Computed values

| Compound | Symmetry | Method | Remark | Result |
|---|---|---|---|---|
| Ba$_2$TaOsO$_6$ | P4/mmm | MACE-MPA-0 (machine-learned potential) | - | cell volume V 139.2 Å³; number of atoms in the cell 10; volume per atom 13.92 Å³ |
| Li$_3$Ho$_2$BiSe$_6$ | C2/m | r2SCAN meta-GGA | - | unit-cell volume 561.1 Å³; number of atoms in the cell 24 |
| PbSiGe$_2$ | Pmm2 | PET-OMat-S (machine-learned potential) | - | unit-cell volume (Z = 2) 218.4 Å³ |
| T′-lanthanum cuprate | I4/mmm | MACE-MPA-0 (machine-learned potential) | - | volume of the conventional unit cell (14 atoms) 205.4 Å³ |
| Al$_3$GaSb$_2$As$_2$ | Cmm2 | PET-OMAD-S (machine-learned potential) | - | unit cell volume 413.3 Å³; number of atoms in the cell 16 |
| La3Au5Si2 | Cm | r2SCAN meta-GGA | - | volume of the conventional unit cell (Z = 8) 1872 Å³ |
| Sn$_4$S$_7$Se | Pm | PBE+D3(BJ) | - | conventional cell volume 275.1 Å³; number of formula units Z 1 |
| Cs2TlTaS4 | I-42m | r2SCAN+rVV10 | - | conventional cell volume (Z = 2) 531.0 Å³ |
| MnRu$_3$ | R$\bar{3}$m | DFT (PBEsol) | not the ground state | unit cell volume (hexagonal axes) 161.5 Å³; number of atoms in the cell 12 |
| IrNiSi4 | R-3m | DFT (PBEsol) | - | volume of the unit cell (hexagonal axes) 255.5 Å³; number of formula units Z 3; volume per atom 14.19 Å³ |
| NaPdTeO$_6$ | P$\bar{3}$1c | r2SCAN meta-GGA | - | volume of the unit cell 233.1 Å³; number of atoms in the cell 18; volume per atom 12.95 Å³ |
| K8SbP5 | Amm2 | DFT (PBE) | - | unit cell volume 911.5 Å³; number of formula units Z 2 |
| Ti$_2$CSe | P6$_3$/mmc | r2SCAN meta-GGA | - | unit cell volume (8 atoms) 107.4 Å³; volume per atom 13.42 Å³ |
| Ba2Bi2O5 | P21/c | r2SCAN meta-GGA | - | unit cell volume (18 atoms) 339.1 Å³ |
| Ti$_3$VRu$_8$Ge$_3$Si | Pm$\bar{3}$m | r2SCAN meta-GGA | - | cell volume 216.5 Å³; number of formula units Z 1; volume per atom 13.53 Å³ |
| HfSiC$_2$ | P$\bar{4}$m2 | vdW-DF-C09 | - | unit-cell volume 52.65 Å³; number of formula units Z 1 |
| Na2Ba5In8Se5 | I4/mmm | r2SCAN meta-GGA | - | unit-cell volume 1288 Å³; number of atoms in the cell 40 |
| CsGaBP$_2$O$_8$(OH) | P2$_1$/c | r2SCAN meta-GGA | - | cell volume 762.0 Å³; number of atoms in the cell 60 |
| Hg$_2$SnSiAs$_4$ | Fmm2 | r2SCAN meta-GGA | - | unit cell volume 842.2 Å³; number of formula units Z 4 |
| Al$_2$CS | I$\bar{4}$2d | r2SCAN meta-GGA | - | volume of the conventional unit cell (Z = 4) 243.4 Å³ |
| Zn$_2$SeS | P$\bar{4}$m2 | HSE06 hybrid DFT | - | cell volume 86.04 Å³; number of formula units Z 1 |
| ZnTl$_2$SiSe$_4$ | I$\bar{4}$2m | SOGGA11 | doubtful: it relaxed to a cell whose proportions differ from the given one's by over 8% | volume of the conventional unit cell (16 atoms) 593.4 Å³ |
| SrTaNiAs$_2$ | F222 | r2SCAN meta-GGA | - | cell volume V 414.1 Å³; number of formula units Z 4; volume per atom 20.70 Å³ |
| InMoO$_4$ | Cmmm | r2SCAN+U | - | volume of the conventional unit cell (12 atoms) 144.6 Å³ |